First-principles data

Task: estimate the r²SCAN result for Cu2ZnSiTe3S [Cm].
Answer: unit cell volume (Z = 2) 386.7 Å³

Task: estimate the GGA-PBE result for Ru$_{3}$Ni [Cmc2$_{1}$, No. 36].
Answer: cell volume V (Z = 4) 210.4 Å³

Q: What does GGA-PBEsol give for Ti$_{3}$Rh$_{5}$Al$_{4}$ [Pmm2, No. 25]?
A: The volume of the conventional unit cell (Z = 1) is 171.1 Å³.

Task: estimate the r²SCAN result for La2SbSe [Fd-3m].
Answer: unit-cell volume 2035 Å³ and number of formula units Z 16

Task: estimate the GGA-PBEsol result for BaPdCuGa [R3m, No. 160].
Answer: unit cell volume (hexagonal axes) 271.4 Å³, number of formula units Z 3 and volume per atom 22.62 Å³

Q: What does PET-OMat-S (machine-learned potential) give for Y$_{2}$Sc$_{3}$AlIn$_{2}$N$_{8}$ [Pmm2, No. 25]?
A: The conventional cell volume is 198.1 Å³ and the number of atoms in the cell is 16.

Q: What does r²SCAN give for Zr$_{6}$P$_{2}$O [C2/m, No. 12]?
A: The conventional cell volume (18 atoms) is 319.9 Å³.

Task: estimate the vdW-DF-cx result for face-centered cubic iridium.
Answer: volume of the unit cell 56.85 Å³, number of atoms in the cell 4 and volume per atom 14.21 Å³

Q: What does r²SCAN give for RuCoGa$_{2}$ [P4/mmm, No. 123]?
A: The conventional cell volume is 50.40 Å³, the number of formula units Z is 1 and the volume per atom is 12.60 Å³.

Q: What does r²SCAN give for MnSiP [Cmce, No. 64]?
A: The cell volume is 583.2 Å³ and the number of atoms in the cell is 48.

Task: estimate the MACE-MPA-0 (machine-learned potential) result for Sr$_{2}$HfZrO$_{6}$ [P4/mbm, No. 127].
Answer: unit cell volume 283.6 Å³ and number of formula units Z 2

Task: estimate the r²SCAN+U result for Fe$_{8}$Ti$_{3}$O$_{18}$ [Cm, No. 8].
Answer: volume of the unit cell (58 atoms) 722.7 Å³ and volume per atom 12.46 Å³

Task: estimate the r²SCAN result for Sn$_{3}$Pb$_{5}$ [P$\bar{4}$3m, No. 215].
Answer: conventional cell volume (8 atoms) 316.0 Å³ and volume per atom 39.49 Å³

Task: estimate the PET-OMat-S (machine-learned potential) result for TiGe [F$\bar{4}$3m, No. 216].
Answer: cell volume V 199.9 Å³ and number of formula units Z 4

Task: estimate the GGA-PBEsol result for Ru$_{2}$Co$_{2}$PtNi [P4/mmm, No. 123].
Answer: unit cell volume 73.83 Å³ and number of atoms in the cell 6

Q: What does PET-MAD-S 1.6 (machine-learned potential) give for Ta3VS10 [P-4]?
A: The volume of the unit cell is 321.8 Å³ and the number of atoms in the cell is 14.

Task: estimate the GGA-PBEsol result for GeSiO$_{4}$ [Pmmm, No. 47].
Answer: cell volume 103.8 Å³ and number of formula units Z 2

Task: estimate the rVV10 result for HfTiTe4 [P-1].
Answer: unit cell volume 712.9 Å³ and number of atoms in the cell 24

Q: What does r²SCAN+rVV10 give for Hg7In32WSe24 [P1]?
A: The volume of the conventional unit cell is 1803 Å³, the number of formula units Z is 1 and the volume per atom is 28.17 Å³.

Task: estimate the r²SCAN result for YScRh$_{2}$Te$_{2}$ [P$\bar{4}$m2, No. 115].
Answer: cell volume V 130.9 Å³ and number of atoms in the cell 6

Q: What does PET-OMat-S (machine-learned potential) give for Ga$_{2}$AsBi [R3m, No. 160]?
A: The unit cell volume (hexagonal axes, Z = 3) is 344.2 Å³.

Task: estimate the HSEsol result for RbCdSb [P63/mmc].
Answer: cell volume V (6 atoms) 217.4 Å³

Q: What does HSE12 give for Ta8Si [I4/mmm]?
A: The volume of the unit cell (18 atoms) is 316.2 Å³.

Task: estimate the PET-OMat-S (machine-learned potential) result for Mn2STe [Pm] (remark: doubtful: it relaxed to a cell whose proportions differ from the given one's by over 8%).
Answer: unit cell volume (4 atoms) 105.4 Å³

Task: estimate the SG4 result for MgHgTe2 [C2/m].
Answer: unit-cell volume 222.8 Å³, number of formula units Z 2 and volume per atom 27.85 Å³

Q: What does MACE-MPA-0 (machine-learned potential) give for AgHg$_{2}$InSe$_{4}$ [Cm, No. 8]?
A: The unit cell volume (16 atoms) is 483.9 Å³ and the volume per atom is 30.25 Å³.

Task: estimate the GGA-PBEsol result for TiSn [P63mc].
Answer: cell volume (8 atoms) 186.7 Å³

Q: What does PET-OMat-S (machine-learned potential) give for Na$_{2}$RhO$_{2}$F [P$\bar{3}$m1, No. 164]?
A: The unit cell volume is 69.48 Å³ and the number of atoms in the cell is 6.

Q: What does GGA-PBE give for InGa$_{5}$P$_{5}$As [P3m1, No. 156]?
A: The unit-cell volume is 266.8 Å³, the number of formula units Z is 1 and the volume per atom is 22.23 Å³.

Q: What does GGA-PBEsol give for GeSi$_{5}$ [P3m1, No. 156]?
A: The volume of the conventional unit cell is 122.7 Å³ and the number of atoms in the cell is 6.

Task: estimate the r²SCAN result for Dy2Ge2O7 [Fd-3m].
Answer: unit-cell volume (88 atoms) 972.4 Å³

Task: estimate the MACE-MPA-0 (machine-learned potential) result for VB (vanadium monoboride) [I4$_{1}$/amd, No. 141].
Answer: conventional cell volume 145.2 Å³, number of formula units Z 8 and volume per atom 9.078 Å³